First-principles data

| crystal | symmetry | theory | result |
|---|---|---|---|
| Mg2Al2Se5 | P-3m1 | HSE06+D3 | unit cell volume (Z = 1) 208.1 Å³ |
| Al3As2Sb | P3m1 | PET-OMAD-S (machine-learned potential) | unit cell volume (Z = 1) 149.2 Å³; volume per atom 24.87 Å³ |
| TiW2 | P63/mmc | rMS-RPBEl | unit cell volume 205.6 Å³; number of atoms in the cell 12 |
| double perovskite Ba₂EuSbO₆ | - | B3LYP | unit cell volume (40 atoms) 631.2 Å³; volume per atom 15.78 Å³ |
| NiAl3 | Pnma | GGA-PBEsol | unit cell volume 229.6 Å³; number of formula units Z 4 |
| Pb2MgSnSe4 | P2/m | MACE-MPA-0 (machine-learned potential) | unit cell volume (Z = 1) 218.8 Å³; volume per atom 27.35 Å³ |
| YAl2BO6 | P21/c | r²SCAN | unit cell volume (40 atoms) 385.2 Å³ |
| HgPbF₆ | R3̄ | GGA-PBEsol | unit cell volume (hexagonal axes, 24 atoms) 400.3 Å³ |